Calculated properties

Q: What does HSE06 hybrid DFT give for Ga5P3Sb2 [R3m]?
A: The cell volume (hexagonal axes) is 709.0 Å³, the number of formula units Z is 3 and the volume per atom is 23.63 Å³.

Q: What does r2SCAN+rVV10 give for MnMoS4 [P-6m2]?
A: The conventional cell volume is 106.7 Å³ and the number of formula units Z is 1.

Q: What does DFT-LDA give for Rh<sub>3</sub>Ag [Cmmm]?
A: The cell volume V is 111.1 Å³ and the number of formula units Z is 2.

Q: What does PET-OMAD-S (machine-learned potential) give for BiSb3S2Te4 [Cm]?
A: The unit cell volume is 589.9 Å³ and the number of formula units Z is 2.

Task: estimate the DFT (PBE) result for EuZnS<sub>2</sub> [R-3m].
Answer: cell volume (hexagonal axes) 251.1 Å³, number of atoms in the cell 12 and volume per atom 20.93 Å³

Task: estimate the r2SCAN+rVV10 result for K<sub>2</sub>LiAlP<sub>2</sub> [Ibam].
Answer: cell volume V 543.1 Å³ and number of atoms in the cell 24

Task: estimate the PET-OMat-S (machine-learned potential) result for GaB<sub>2</sub>N<sub>3</sub> [Imm2].
Answer: unit cell volume (12 atoms) 90.70 Å³

Q: What does DFT (PBE) give for Ge<sub>2</sub>Si<sub>3</sub>C<sub>5</sub> [R3m]?
A: The unit cell volume (hexagonal axes) is 335.3 Å³ and the number of formula units Z is 3.

Task: estimate the r2SCAN meta-GGA result for Fe<sub>8</sub>Al [I4/mmm].
Answer: unit cell volume (Z = 2) 214.9 Å³

Q: What does AM05 give for SnC [P42/mnm]?
A: The unit-cell volume (Z = 4) is 137.2 Å³ and the volume per atom is 17.15 Å³.

Task: estimate the DFT (PBE) result for Pb<sub>2</sub>HfTiO<sub>6</sub> [Amm2].
Answer: cell volume V 278.3 Å³ and number of formula units Z 2

Q: What does MACE-MPA-0 (machine-learned potential) give for Ga<sub>3</sub>BAs<sub>4</sub> [P3m1]?
A: The unit cell volume is 171.0 Å³ and the number of formula units Z is 1.

Q: What does HSE06 hybrid DFT give for hexagonal ErInO<sub>3</sub>?
A: The volume of the unit cell is 410.1 Å³ and the number of formula units Z is 6.

Task: estimate the r2SCAN meta-GGA result for NiTcF<sub>6</sub> [P4<sub>2</sub>nm].
Answer: volume of the unit cell 201.8 Å³ and number of formula units Z 2

Q: What does DFT (PBE) give for MnTiO4 [I41md]?
A: The volume of the conventional unit cell (Z = 4) is 241.0 Å³.

Task: estimate the revPBE+D3(BJ) result for B<sub>3</sub>P<sub>2</sub>Sb [Imm2].
Answer: unit cell volume (12 atoms) 155.7 Å³